{"compound": "In2SnSe", "space_group": "I-42d", "method": "r²SCAN+rVV10", "ε2^inter(3 eV)": 12, "ε2^inter(5 eV)": 9.7}
{"compound": "Y3PdGe3", "space_group": "C2/m", "method": "DFT-r2SCAN", "ε2^inter(3 eV)": 13, "ε2^inter(5 eV)": 9.3}
{"compound": "SrSnP", "space_group": "P4/nmm", "method": "r²SCAN+rVV10", "ε2^inter(3 eV)": 7.0, "ε2^inter(5 eV)": 9.5}
{"compound": "Mg2SbSe", "space_group": "R-3m", "method": "DFT-r2SCAN", "ε2^inter(0.5 eV)": 0.01, "ε2^inter(0.75 eV)": 0.08, "ε2^inter(1 eV)": 0.26, "ε2^inter(1.25 eV)": 5.6, "ε2^inter(1.5 eV)": 10, "ε2^inter(2 eV)": 4.1}
{"compound": "Sr2Ag4AlSn3", "space_group": "P-4m2", "method": "DFT-r2SCAN", "ε2^inter(0.5 eV)": 56, "ε2^inter(0.75 eV)": 35, "ε2^inter(1 eV)": 21, "ε2^inter(1.25 eV)": 18, "ε2^inter(1.5 eV)": 16, "ε2^inter(2 eV)": 8.9}
{"compound": "La6C2NF3", "space_group": "C2/m", "method": "DFT-r2SCAN", "ε2^inter(3 eV)": 4.0, "ε2^inter(5 eV)": 5.6}
{"compound": "Sc4SbAsSe2", "space_group": "P2/m", "method": "DFT-r2SCAN", "ε2^inter(3 eV)": 8.8, "ε2^inter(5 eV)": 8.3}
{"compound": "Sc4Rh2PdAg", "space_group": "R-3m", "method": "DFT-r2SCAN", "ε2^inter(3 eV)": 7.7, "ε2^inter(5 eV)": 12}
{"compound": "Ag2Au3In2", "space_group": "C2/m", "method": "DFT-r2SCAN", "ε2^inter(0.5 eV)": 72, "ε2^inter(0.75 eV)": 47, "ε2^inter(1 eV)": 30, "ε2^inter(1.25 eV)": 24, "ε2^inter(1.5 eV)": 21, "ε2^inter(2 eV)": 12}
{"compound": "Rh2TaIn", "space_group": "P4/mmm", "method": "DFT-r2SCAN", "ε2^inter(3 eV)": 16, "ε2^inter(5 eV)": 13}
{"compound": "CaLa2Al", "space_group": "P4/mmm", "method": "DFT-r2SCAN", "ε2^inter(0.5 eV)": 36, "ε2^inter(0.75 eV)": 45, "ε2^inter(1 eV)": 41, "ε2^inter(1.25 eV)": 33, "ε2^inter(1.5 eV)": 29, "ε2^inter(2 eV)": 15}
{"compound": "Au3InAl", "space_group": "P21/m", "method": "DFT-r2SCAN", "ε2^inter(0.5 eV)": 107, "ε2^inter(0.75 eV)": 90, "ε2^inter(1 eV)": 55, "ε2^inter(1.25 eV)": 35, "ε2^inter(1.5 eV)": 28, "ε2^inter(2 eV)": 17}
{"compound": "La5AuGa4Al15", "space_group": "I4mm", "method": "DFT-r2SCAN", "ε2^inter(0.5 eV)": 92, "ε2^inter(0.75 eV)": 50, "ε2^inter(1 eV)": 43, "ε2^inter(1.25 eV)": 37, "ε2^inter(1.5 eV)": 30, "ε2^inter(2 eV)": 25}
{"compound": "CuAgZn2", "space_group": "P4/mmm", "method": "DFT-r2SCAN", "ε2^inter(3 eV)": 11, "ε2^inter(5 eV)": 4.2}
{"compound": "Cu2Ag3In4", "space_group": "C2/m", "method": "DFT-r2SCAN", "ε2^inter(0.5 eV)": 80, "ε2^inter(0.75 eV)": 59, "ε2^inter(1 eV)": 50, "ε2^inter(1.25 eV)": 39, "ε2^inter(1.5 eV)": 29, "ε2^inter(2 eV)": 17}
{"compound": "Y3MgRh2", "space_group": "Ibam", "method": "DFT-r2SCAN", "ε2^inter(3 eV)": 11, "ε2^inter(5 eV)": 5.8}